Compound  Symmetry  Method  Interband ε2 (0.5 eV)  Interband ε2 (0.75 eV)  Interband ε2 (1 eV)  Interband ε2 (1.25 eV)  Interband ε2 (1.5 eV)  Interband ε2 (2 eV)
AuCoSc4  C2/c  DFT (r2SCAN)  60  39  31  24  20  17